Computed values

Formula, Symmetry, System, Functional, Lowest optical phonon at the zone centre (negative if imaginary) [cm⁻¹]
Zr3Mo2, R-3m, -, SevenNet-0 (machine-learned potential), 81.98
Al2 As2 In1 P1, #71, keeping the GaAl2PAs2 lattice, PET-OMat-S (machine-learned potential), 83.23